With DFT-r2SCAN, we obtain for ZrTi3Si3Ge in Pm a unit-cell volume of 126.6 Å³ and a number of formula units Z of 1.
Calculations on Cd4HgSe5 in I-4 with Stillinger-Weber (force field) yield a cell volume V (20 atoms) of 555.5 Å³.
Calculations on Fe4CoSi2 in R-3m with MACE-MPA-0 (machine-learned potential) yield a cell volume V (hexagonal axes, 21 atoms) of 228.3 Å³.
Calculations on La3HfN2 in I4/mmm with DFT-PBEsol yield a cell volume (12 atoms) of 255.9 Å³.
With DFT-HSE06, we obtain for CuZn2InSe4 in I-42m a unit cell volume (Z = 2) of 384.3 Å³.
With SevenNet-l3i5 (machine-learned potential), we obtain for FeSi2 in Fmmm a volume of the unit cell of 286.5 Å³, a number of atoms in the cell of 24 and a volume per atom of 11.94 Å³.
Calculations on ZrTaV4 in Cm with DFT-PBEsol yield a unit cell volume (Z = 8) of 732.2 Å³.
Calculations on Y6MnSb2 in P-62m with r2SCAN+rVV10 yield a volume of the unit cell (Z = 1) of 251.3 Å³ and a volume per atom of 27.92 Å³.
With SevenNet-0 (machine-learned potential), we obtain for Hf2NbN3 in Immm a conventional cell volume (Z = 2) of 138.8 Å³.
With PET-MAD-S 1.6 (machine-learned potential), we obtain for ZrWO4 in F222 a conventional cell volume of 308.0 Å³ and a number of atoms in the cell of 24.
Calculations on InGa3Al4P8 in R3m with HISS yield a unit cell volume (hexagonal axes) of 997.1 Å³, a number of formula units Z of 3 and a volume per atom of 20.77 Å³.
Calculations on MgGeSi2O6 in R3 with rev-vdW-DF2 yield a cell volume V (hexagonal axes) of 350.0 Å³ and a number of atoms in the cell of 30.
Calculations on AgAl in P-6m2 with EAM (force field) (remark: doubtful: it relaxed to a cell whose proportions differ from the given one's by over 8%) yield a volume of the conventional unit cell of 33.70 Å³ and a number of atoms in the cell of 2.
Calculations on CoFe in Imma with DFT-PBEsol yield a volume of the conventional unit cell (8 atoms) of 87.49 Å³.
Calculations on PbAs2S2Te2 in R-3m with r2SCAN+rVV10 yield a cell volume V (hexagonal axes) of 542.0 Å³ and a number of formula units Z of 3.
With DFT-r2SCAN, we obtain for MgIn2GeN4 in Pmn21 a cell volume V (Z = 2) of 217.4 Å³.
With DFT (LDA), we obtain for InMoS2 in P-6m2 a unit cell volume of 76.28 Å³ and a number of formula units Z of 1.
Calculations on LiHCl2 in Fdd2 with DFT-r2SCAN yield a unit cell volume of 638.1 Å³ and a number of atoms in the cell of 32.
With MS1, we obtain for Rb3LuBr6 in R-3 a volume of the conventional unit cell (hexagonal axes, Z = 3) of 1244 Å³ and a volume per atom of 41.47 Å³.
Calculations on ZrO2 in P42/nmc with AM05 yield a unit-cell volume (6 atoms) of 67.04 Å³ and a volume per atom of 11.17 Å³.
With r2SCAN+U, we obtain for cotunnite-type MnF2 a cell volume V of 129.2 Å³ and a number of atoms in the cell of 12.
With r2SCAN+rVV10, we obtain for 4H-SiC a conventional cell volume of 82.40 Å³ and a number of atoms in the cell of 8.
With MACE-MPA-0 (machine-learned potential), we obtain for GdVO4 in I41/amd a unit cell volume of 343.6 Å³ and a number of formula units Z of 4.
With DFT-PBEsol, we obtain for ScNiO3 in P4mm a volume of the conventional unit cell (5 atoms) of 52.32 Å³.
Calculations on Ca8IrAu2 in Cm with DFT-r2SCAN yield a conventional cell volume of 693.2 Å³ and a number of formula units Z of 2.
Calculations on Li4CaO3 in R-3m with DFT-r2SCAN yield a volume of the unit cell (hexagonal axes) of 228.2 Å³ and a number of atoms in the cell of 24.
With revTPSS, we obtain for Sc2AlN3 in I4/mmm a unit-cell volume of 127.4 Å³ and a number of atoms in the cell of 12.
With DFT-r2SCAN, we obtain for Ti3MoAl2 in P-3m1 a volume of the conventional unit cell (6 atoms) of 95.64 Å³ and a volume per atom of 15.94 Å³.
Calculations on Fe2Co3Pt3 in P4mm with PET-OMat-S (machine-learned potential) yield a cell volume V (8 atoms) of 104.1 Å³.
With DFT-r2SCAN, we obtain for BaRhAl2 in Pnma a volume of the unit cell of 728.0 Å³ and a number of formula units Z of 8.
With PBE+D3, we obtain for alpha-Sm a unit cell volume (hexagonal axes, 9 atoms) of 290.2 Å³.
With DFT (LDA), we obtain for GeSiC2 in P-6m2 a unit cell volume (4 atoms) of 57.67 Å³ and a volume per atom of 14.42 Å³.